crystal	symmetry	functional	result
AlAs2Cu2GaO10	P21	r²SCAN	hole mass along the a-axis 7.0 m0; hole mass along the b-axis 37 m0
C4H5O3F3	P-1	r2SCAN+rVV10	m* of holes at 11° from the a-axis 2.1 m0; mh* (10° from b*) 9.2 m0; hole effective mass at 3° from the c axis 21 m0
C18H13BrN2O	P-1	r2SCAN+rVV10	hole effective mass at 6° from [1−10] 3.3 m0; hole effective mass at 3° from [110] 4.5 m0
BiBr6MgNa	P-31c	r2SCAN+rVV10	effective mass of holes in the a–b plane 2.3 m0; mh* along c 6.0 m0
BeHgSe2	Pna21	r²SCAN	hole mass along the a-axis 0.65 m0; hole mass along the b-axis 0.90 m0; mh* along c 1.4 m0
CsFeO7P2	P21/c	r2SCAN+U	hole effective mass at 14° from [101] 5.1 m0; hole effective mass at 19° from [10−1] 25 m0
SiO2	Cmcm	r²SCAN	mh* along c 1.1 m0; hole mass along the b-axis 1.9 m0
NaBa2LaF8	I-4m2	r²SCAN	effective mass of holes in the a–b plane 6.4 m0; mh* along c 35 m0